Q: What does r2SCAN+rVV10 give for RbCuPuTeSe2 (P21/m)?
A: The enthalpy of formation is -1.23 eV atom⁻¹.

Task: estimate the r²SCAN result for PdSn (#62).
Answer: enthalpy of formation -0.51 eV atom⁻¹

Task: estimate the r2SCAN+rVV10 result for CsYAuTe3 (Cmcm).
Answer: enthalpy of formation -1.09 eV atom⁻¹

Q: What does HSE give for CoCuPt8 (#65) (remark: doubtful)?
A: The enthalpy of formation is -0.18 eV atom⁻¹.

Q: What does r2SCAN+U give for Mn5GeO12 (#65)?
A: The enthalpy of formation is -1.85 eV atom⁻¹.

Task: estimate the RPA@r2SCAN result for LiRuNiGa (#216).
Answer: enthalpy of formation -0.16 eV atom⁻¹

Q: What does GGA-PBEsol give for LaPdZn2Al (#44)?
A: The enthalpy of formation is -0.54 eV atom⁻¹.

Task: estimate the r²SCAN result for Rb2CuAuO4 (#38).
Answer: enthalpy of formation -1.00 eV atom⁻¹

Task: estimate the LDA result for LaPt2GaGe (#107).
Answer: enthalpy of formation -0.91 eV atom⁻¹

Q: What does r²SCAN give for RbBa2ReO6 (#14)?
A: The enthalpy of formation is -2.43 eV atom⁻¹.

Task: estimate the r2SCAN+U result for Ni(BF4)F2 (R-3m).
Answer: enthalpy of formation -2.29 eV atom⁻¹

Q: What does PET-OMAD-S (machine-learned potential) give for HfPtPd2 (P4/mmm)?
A: The enthalpy of formation is -0.98 eV atom⁻¹.

Task: estimate the HSE result for ordered Ga0.5Al0.5P (#11).
Answer: enthalpy of formation -0.40 eV atom⁻¹

Q: What does r2SCAN+U give for BiNiSc2O6 (R3)?
A: The enthalpy of formation is -2.47 eV atom⁻¹.

Task: estimate the r²SCAN result for Cs2LiLaF6 (#225).
Answer: enthalpy of formation -3.54 eV atom⁻¹

Task: estimate the N12 result for Hg2Cd2S2TeSe (P1) (remark: doubtful: it includes the strain energy of another functional's geometry).
Answer: enthalpy of formation -0.28 eV atom⁻¹

Q: What does r2SCAN+rVV10 give for Ti3P2S8 (P-3m1)?
A: The enthalpy of formation is -0.98 eV atom⁻¹.

Q: What does r²SCAN give for PbSb2O6 (P-31m)?
A: The enthalpy of formation is -1.54 eV atom⁻¹.

Task: estimate the r2SCAN+SOC result for Nb3MoC4 (I4/mmm).
Answer: enthalpy of formation -0.49 eV atom⁻¹

Q: What does optB88-vdW give for Ba3Tb2P4S16 (#60)?
A: The enthalpy of formation is -1.28 eV atom⁻¹.

Q: What does LDA give for Y2C (#227) (remark: doubtful: it includes the strain energy of another functional's geometry)?
A: The enthalpy of formation is -0.31 eV atom⁻¹.

Task: estimate the r2SCAN+rVV10 result for ScWP2 (#186).
Answer: enthalpy of formation -0.94 eV atom⁻¹

Q: What does r²SCAN give for Cu4MgO5 (#15)?
A: The enthalpy of formation is -1.12 eV atom⁻¹.

Task: estimate the GGA-PBEsol result for spinel Na2WO4.
Answer: enthalpy of formation -2.17 eV atom⁻¹
When it is measured, the formation enthalpy is -1546.8 kJ/mol (cubic, 298 K).